AgAu$_{2}$Pb in Cmc2$_{1}$, orthorhombic
functional: DFT-PBEsol
unit cell volume: 320.0 Å³
number of atoms in the cell: 16

KCd$_{2}$Hg$_{2}$Sb$_{3}$ in R$\bar{3}$m, rhombohedral
functional: DFT-r2SCAN
unit cell volume (hexagonal axes, 24 atoms): 772.9 Å³

Ga$_{2}$TeS in P$\bar{6}$m2, hexagonal
functional: PET-OMat-S+D3(BJ) (machine-learned potential)
cell volume V: 203.4 Å³
number of formula units Z: 2

Ta$_{3}$NbRu$_{2}$ in Amm2, orthorhombic
functional: DFT-PBEsol
conventional cell volume: 194.4 Å³
number of atoms in the cell: 12
volume per atom: 16.20 Å³

HgAl$_{2}$Te$_{4}$ in I$\bar{4}$, tetragonal
functional: PET-OMAD-S (machine-learned potential)
unit cell volume (14 atoms): 442.4 Å³

CdHgS$_{2}$ in P$\bar{4}$m2, tetragonal
functional: r2SCAN+D3(BJ)
volume of the conventional unit cell: 101.7 Å³
number of atoms in the cell: 4

zinc-blende ZnSe in F-43m
functional: SOGGA
cell volume (8 atoms): 177.3 Å³

Ruddlesden-Popper distrontium titanate in I4/mmm, tetragonal
functional: DFT-PBEsol
volume of the conventional unit cell: 187.2 Å³
number of formula units Z: 2

Th$_{4}$AsP$_{2}$ in I$\bar{4}$2d, tetragonal
functional: DFT-r2SCAN
volume of the unit cell (28 atoms): 702.8 Å³
volume per atom: 25.10 Å³

Mn$_{2}$CuAs$_{2}$O$_{8}$ in P$\bar{1}$, triclinic
functional: DFT-PBEsol
unit cell volume (13 atoms): 162.2 Å³
volume per atom: 12.48 Å³

Sc$_{2}$Te in P$\bar{3}$m1, trigonal
functional: DFT-PBEsol
volume of the unit cell (3 atoms): 76.01 Å³

Ta$_{2}$NbWO$_{6}$ in Cm, monoclinic
functional: PET-MAD-S 1.6 (machine-learned potential)
volume of the conventional unit cell (Z = 2): 226.0 Å³

ZnCoS$_{2}$ in I$\bar{4}$2d, tetragonal
functional: r2SCAN+rVV10
unit-cell volume: 297.6 Å³
number of formula units Z: 4

HfScN2 in P4/mmm
functional: DFT-PBEsol
conventional cell volume (Z = 1): 44.75 Å³

SrAlSbO$_{4}$ in P2$_{1}$/c, monoclinic
functional: DFT-r2SCAN
unit cell volume (Z = 4): 418.0 Å³

Mo2Al3 in I4/mmm
functional: DFT-HSE06
cell volume V: 152.2 Å³
number of formula units Z: 2